Within r²SCAN, Pd$_6$ZnSb (space group P4/mmm) is found to have an electric field gradient V$_{zz}$ at Zn of 0.57 ×10²¹ V/m², an asymmetry parameter of the electric field gradient at Zn of 0.00, a magnitude of C$_Q$(Zn) of 1.68 MHz, a frequency of the uppermost Zn NQR line of 0.503 MHz, an electric field gradient V$_{zz}$ at Sb of 1.42 ×10²¹ V/m² and an asymmetry parameter of the electric field gradient at Sb of 0.00. InTaCl$_6$ (space group R-3m) was studied in r2SCAN+rVV10, where its electric field gradient V$_{zz}$ at In equals -1.19 ×10²¹ V/m², its asymmetry parameter of the electric field gradient at In equals 0.01, its magnitude of C$_Q$(In) equals 22.2 MHz, its frequency of the uppermost In NQR line equals 3.70 MHz, its electric field gradient V$_{zz}$ at Ta equals -1.09 ×10²¹ V/m² and its asymmetry parameter of the electric field gradient at Ta equals 0.01. Within r2SCAN+rVV10, C8H6FNO (space group P21) is found to have an electric field gradient V$_{zz}$ at O of -14.1 ×10²¹ V/m², an asymmetry parameter of the electric field gradient at O of 0.41, a magnitude of C$_Q$(O) of 8.71 MHz, a frequency of the uppermost O NQR line of 2.53 MHz, an electric field gradient V$_{zz}$ at N of -6.11 ×10²¹ V/m² and an asymmetry parameter of the electric field gradient at N of 0.33. Within r2SCAN+U, NiNb$_2$Te$_2$O$_{10}$ (space group P-1) is found to have an electric field gradient V$_{zz}$ at Ni of 5.09 ×10²¹ V/m², an asymmetry parameter of the electric field gradient at Ni of 0.39, a magnitude of C$_Q$(Ni) of 19.9 MHz, a frequency of the uppermost Ni NQR line of 10.2 MHz, an electric field gradient V$_{zz}$ at Nb of -7.92 ×10²¹ V/m² and an asymmetry parameter of the electric field gradient at Nb of 0.72. Within r2SCAN+rVV10, C$_{13}$H$_{12}$N$_4$O (space group P-1) is found to have an electric field gradient V$_{zz}$ at O of -15.2 ×10²¹ V/m², an asymmetry parameter of the electric field gradient at O of 0.13, a magnitude of C$_Q$(O) of 9.41 MHz and a frequency of the uppermost O NQR line of 2.81 MHz. Pb$_2$Te$_3$ (space group C2/c) was studied in r2SCAN+rVV10, where its electric field gradient V$_{zz}$ at Pb equals 11.3 ×10²¹ V/m² and its asymmetry parameter of the electric field gradient at Pb equals 0.58. Within r2SCAN+U, TlNiAsO$_4$ (space group R-3) is found to have an electric field gradient V$_{zz}$ at Tl of 1.22 ×10²¹ V/m², an asymmetry parameter of the electric field gradient at Tl of 0.00, an electric field gradient V$_{zz}$ at Ni of -0.10 ×10²¹ V/m², an asymmetry parameter of the electric field gradient at Ni of 0.06, a magnitude of C$_Q$(Ni) of 0.393 MHz and a frequency of the uppermost Ni NQR line of 0.197 MHz. Within r2SCAN+rVV10, Rb$_2$AgNbS$_4$ (space group Fddd) is found to have an electric field gradient V$_{zz}$ at Rb of 1.60 ×10²¹ V/m², an asymmetry parameter of the electric field gradient at Rb of 0.22, a magnitude of C$_Q$(Rb) of 5.18 MHz, a frequency of the uppermost Rb NQR line of 2.61 MHz, an electric field gradient V$_{zz}$ at Ag of -5.02 ×10²¹ V/m² and an asymmetry parameter of the electric field gradient at Ag of 0.20. Within r²SCAN, Ba$_4$SrIn$_5$Sn (space group P-6m2) is found to have an electric field gradient V$_{zz}$ at Sr of -4.13 ×10²¹ V/m², an asymmetry parameter of the electric field gradient at Sr of 0.00, a magnitude of C$_Q$(Sr) of 30.4 MHz, a frequency of the uppermost Sr NQR line of 5.07 MHz, an electric field gradient V$_{zz}$ at Sn of -4.15 ×10²¹ V/m² and an asymmetry parameter of the electric field gradient at Sn of 0.00. Rb$_2$VO$_2$F$_3$ (space group Pnma) was studied in r²SCAN, where its electric field gradient V$_{zz}$ at V equals -5.35 ×10²¹ V/m², its asymmetry parameter of the electric field gradient at V equals 0.11, its magnitude of C$_Q$(V) equals 6.73 MHz, its frequency of the uppermost V NQR line equals 1.44 MHz, its electric field gradient V$_{zz}$ at O equals 3.89 ×10²¹ V/m² and its asymmetry parameter of the electric field gradient at O equals 0.94. Within r²SCAN, YPdPt$_4$Al$_2$ (space group I4/mmm) is found to have an electric field gradient V$_{zz}$ at Y of -2.04 ×10²¹ V/m², an asymmetry parameter of the electric field gradient at Y of 0.00, an electric field gradient V$_{zz}$ at Pd of -10.3 ×10²¹ V/m², an asymmetry parameter of the electric field gradient at Pd of 0.00, a magnitude of C$_Q$(Pd) of 164 MHz and a frequency of the uppermost Pd NQR line of 49.2 MHz. Rb3Sr2CaCl9 (space group P-3m1) was studied in r2SCAN+rVV10, where its electric field gradient V$_{zz}$ at Sr equals -0.32 ×10²¹ V/m², its asymmetry parameter of the electric field gradient at Sr equals 0.00, its magnitude of C$_Q$(Sr) equals 2.39 MHz, its frequency of the uppermost Sr NQR line equals 0.398 MHz, its electric field gradient V$_{zz}$ at Ca equals 0.153 ×10²¹ V/m² and its asymmetry parameter of the electric field gradient at Ca equals 0.00. Within r²SCAN, chalcopyrite magnesium silicon nitride (space group I-42d) is found to have an electric field gradient V$_{zz}$ at N of 2.26 ×10²¹ V/m², an asymmetry parameter of the electric field gradient at N of 0.61, a magnitude of C$_Q$(N) of 1.12 MHz and a frequency of the uppermost N NQR line of 1.01 MHz. Within r²SCAN, Y3PbC (space group Pm-3m) is found to have an electric field gradient V$_{zz}$ at Y of -24.5 ×10²¹ V/m², an asymmetry parameter of the electric field gradient at Y of 0.00, an electric field gradient V$_{zz}$ at Pb of 0.00 ×10²¹ V/m² and an electric field gradient V$_{zz}$ at C of 0.00 ×10²¹ V/m². AgGaSnS$_4$ (space group I-4) was studied in r2SCAN+rVV10, where its electric field gradient V$_{zz}$ at Sn equals -1.84 ×10²¹ V/m², its asymmetry parameter of the electric field gradient at Sn equals 0.00, its electric field gradient V$_{zz}$ at S equals -11.5 ×10²¹ V/m², its asymmetry parameter of the electric field gradient at S equals 0.94, its magnitude of C$_Q$(S) equals 19.3 MHz and its frequency of the uppermost S NQR line equals 11.0 MHz. Sr$_2$MgPt$_3$Zn$_4$ (space group P-4m2) was studied in r²SCAN, where its electric field gradient V$_{zz}$ at Sr equals 3.23 ×10²¹ V/m², its asymmetry parameter of the electric field gradient at Sr equals 0.18, its magnitude of C$_Q$(Sr) equals 23.8 MHz, its frequency of the uppermost Sr NQR line equals 3.96 MHz, its electric field gradient V$_{zz}$ at Mg equals 0.64 ×10²¹ V/m² and its asymmetry parameter of the electric field gradient at Mg equals 0.00. Within r²SCAN, Sr$_3$Pt$_4$Ga$_2$ (space group C2/m) is found to have an electric field gradient V$_{zz}$ at Ga of 5.94 ×10²¹ V/m², an asymmetry parameter of the electric field gradient at Ga of 0.63, a magnitude of C$_Q$(Ga) of 24.6 MHz and a frequency of the uppermost Ga NQR line of 13.1 MHz. Within r²SCAN, moskvinite KNa$_2$YSi$_6$O$_{15}$ is found to have an electric field gradient V$_{zz}$ at K of 1.07 ×10²¹ V/m², an asymmetry parameter of the electric field gradient at K of 0.88, a magnitude of C$_Q$(K) of 1.56 MHz, a frequency of the uppermost K NQR line of 0.873 MHz, an electric field gradient V$_{zz}$ at Na of 1.14 ×10²¹ V/m² and an asymmetry parameter of the electric field gradient at Na of 0.72. NaAgZn$_2$Cl$_6$ (space group C2/c) was studied in r2SCAN+rVV10, where its electric field gradient V$_{zz}$ at Na equals -0.58 ×10²¹ V/m², its asymmetry parameter of the electric field gradient at Na equals 0.25, its magnitude of C$_Q$(Na) equals 1.46 MHz, its frequency of the uppermost Na NQR line equals 0.737 MHz, its electric field gradient V$_{zz}$ at Ag equals 1.41 ×10²¹ V/m² and its asymmetry parameter of the electric field gradient at Ag equals 0.31. Within r²SCAN, Ba3InGe (space group Fmmm) is found to have an electric field gradient V$_{zz}$ at In of -9.11 ×10²¹ V/m², an asymmetry parameter of the electric field gradient at In of 0.24, a magnitude of C$_Q$(In) of 170 MHz, a frequency of the uppermost In NQR line of 28.2 MHz, an electric field gradient V$_{zz}$ at Ge of 12.0 ×10²¹ V/m² and an asymmetry parameter of the electric field gradient at Ge of 0.09. La$_2$Rh$_3$CuSi$_4$ (space group P-4m2) was studied in r²SCAN, where its electric field gradient V$_{zz}$ at La equals 6.71 ×10²¹ V/m², its asymmetry parameter of the electric field gradient at La equals 0.44, its magnitude of C$_Q$(La) equals 33.4 MHz, its frequency of the uppermost La NQR line equals 7.02 MHz, its electric field gradient V$_{zz}$ at Cu equals 1.84 ×10²¹ V/m² and its asymmetry parameter of the electric field gradient at Cu equals 0.00. Sr$_2$AgFe$_2$N$_3$ (space group C2/c) was studied in r²SCAN, where its electric field gradient V$_{zz}$ at Fe equals 9.81 ×10²¹ V/m² and its asymmetry parameter of the electric field gradient at Fe equals 0.76. Within r²SCAN, Y$_8$P$_3$NS$_3$ (space group R-3m) is found to have an electric field gradient V$_{zz}$ at S of -1.23 ×10²¹ V/m², an asymmetry parameter of the electric field gradient at S of 0.40, a magnitude of C$_Q$(S) of 2.06 MHz and a frequency of the uppermost S NQR line of 1.06 MHz. Sc$_3$VNi$_{12}$ (space group P4/mmm) was studied in r²SCAN, where its electric field gradient V$_{zz}$ at V equals -0.74 ×10²¹ V/m², its asymmetry parameter of the electric field gradient at V equals 0.00, its magnitude of C$_Q$(V) equals 0.929 MHz and its frequency of the uppermost V NQR line equals 0.199 MHz.